Simulation summary

Within DFT-HSE06, N on the O site (NO) in ZnO is found to have a PL band width W(300 K) for hole capture by the -1 state of 0.49 eV.
melt-quenched amorphous 80.2HfO2·10.8Lu2O3·5.4Ta2O5·3.6La2O3 was studied in r2SCAN+rVV10 (remark: a learned potential made the glass; this method failed its lab check; its conductivities tend to be low), where its harmonic Allen-Feldman heat conductivity at room temperature equals 0.809 W m⁻¹ K⁻¹ and its thermal diffusivity κ/(ρc) at room temperature equals 0.326 mm²/s.